Computed values

compound & symmetry & system & observed & functional & result \\
\hline
Ca3SeS2 & P-3m1 & - & - & r²SCAN & isochoric heat capacity (50 K) 30.0 J/(mol K); isochoric heat capacity (100 K) 87.0 J/(mol K); isochoric heat capacity (200 K) 128.4 J/(mol K); isochoric heat capacity (298 K) 139.8 J/(mol K); isochoric heat capacity (600 K) 147.0 J/(mol K); isochoric heat capacity (1000 K) 148.8 J/(mol K) \\
Cu2NiO2 (copper nickel oxide) & C2/c & - & - & r2SCAN+U & isochoric heat capacity (50 K) 29.0 J/(mol K); isochoric heat capacity (100 K) 55.5 J/(mol K); isochoric heat capacity (200 K) 85.0 J/(mol K); isochoric heat capacity (298 K) 101.0 J/(mol K); isochoric heat capacity (600 K) 117.5 J/(mol K); isochoric heat capacity (1000 K) 122.0 J/(mol K) \\
Gd2Si2O7 & P2_1/c & - & - & r²SCAN & vibrational entropy (50 K) 13 J/(mol K); vibrational entropy (100 K) 50 J/(mol K); vibrational entropy (200 K) 126 J/(mol K); vibrational entropy (298 K) 194 J/(mol K); vibrational entropy (600 K) 346 J/(mol K); vibrational entropy (1000 K) 475 J/(mol K) \\
intermetallic BaCa2Mg & I4/mmm & - & - & r²SCAN & energy above hull 41 meV/atom; cohesive energy 1.99 eV/atom; states at Fermi level 1.11 per eV per atom; unenhanced Sommerfeld coefficient 10.44 mJ/(mol K²); density 2.36 g/cm³ \\
Tl2RhF6 (thallium rhodium fluoride) & Fm-3m & -2% uniaxial strain along [110] & - & PBEsol+DMFT & electronic heat capacity coefficient γ 23.553 mJ/(mol K²) \\
intermetallic MnFe3Ni3 & R3m & - & - & PBEsol+DMFT & electronic heat capacity coefficient γ 69.433 mJ/(mol K²) \\
Hf2C (hafnium carbide) & R-3m & - & - & r²SCAN & lowest optical phonon at the zone centre (negative if imaginary) 138.7 cm⁻¹; mean linear thermal expansion coefficient at 300 K 4.805 10⁻⁶/K; mean Grüneisen parameter at 300 K 0.943; heat capacity at constant pressure at 300 K 63.39 J/(mol K); entropy at 298.15 K 82.35 J/(mol K) \\
Mo2Al3 & I4/mmm & - & - & PBEsol+DMFT & electronic heat capacity coefficient γ 6.585 mJ/(mol K²) \\
intermetallic Li2PdGa & F-43m & - & - & r²SCAN & vibrational entropy (50 K) 11.6 J/(mol K); vibrational entropy (100 K) 36.4 J/(mol K); vibrational entropy (200 K) 80.4 J/(mol K); vibrational entropy (298 K) 113.2 J/(mol K); vibrational entropy (600 K) 178.4 J/(mol K); vibrational entropy (1000 K) 228.4 J/(mol K) \\
Zr3Si (zirconium silicide) & P4_2/n & - & - & r²SCAN & vibrational entropy (50 K) 10.0 J/(mol K); vibrational entropy (100 K) 39.2 J/(mol K); vibrational entropy (200 K) 90.4 J/(mol K); vibrational entropy (298 K) 126.0 J/(mol K); vibrational entropy (600 K) 192.8 J/(mol K); vibrational entropy (1000 K) 243.2 J/(mol K) \\
Ta4ZnB (tantalum zinc boride) & P4/mcc & - & - & r²SCAN & energy above hull 10 meV/atom; cohesive energy 6.93 eV/atom; states at Fermi level 0.49 per eV per atom; unenhanced Sommerfeld coefficient 6.96 mJ/(mol K²); density 14.72 g/cm³; formation energy with spin-orbit coupling -0.355 eV/atom \\
intermetallic Ba3Mg4Ga4 & Immm & - & - & r²SCAN & energy above hull 70 meV/atom; cohesive energy 2.52 eV/atom; states at Fermi level 0.71 per eV per atom; unenhanced Sommerfeld coefficient 18.4 mJ/(mol K²); density 4.21 g/cm³ \\
Ba3Pt7B2 & R-3m & - & - & a learned potential, harmonic, at constant volume, without any electrons' part, on a structure that the potential relaxed and DFT didn't & harmonic heat capacity at 298 K by a learned potential 276 J/(mol K) \\
intermetallic CePd2Ga & Pnma & - & Sommerfeld coefficient 63.2 mJ/(mol K²) (YPd2Si type, single crystal, in the antiferromagnetic state) & r²SCAN & energy above hull 0.0 meV/atom; cohesive energy 4.61 eV/atom; states at Fermi level 0.67 per eV per atom; unenhanced Sommerfeld coefficient 6.36 mJ/(mol K²); density 9.07 g/cm³ \\
MgIn2S4 (magnesium indium sulfide) & Fd-3m & - & - & r²SCAN & isochoric heat capacity (50 K) 37.8 J/(mol K); isochoric heat capacity (100 K) 91.0 J/(mol K); isochoric heat capacity (200 K) 142.8 J/(mol K); isochoric heat capacity (298 K) 158.9 J/(mol K); isochoric heat capacity (600 K) 170.1 J/(mol K); isochoric heat capacity (1000 K) 172.9 J/(mol K) \\
intermetallic HfTa2Fe3 & P4/mmm & on the lattice of NbTa2Fe3 & - & PBEsol+DMFT & electronic heat capacity coefficient γ 38.844 mJ/(mol K²) \\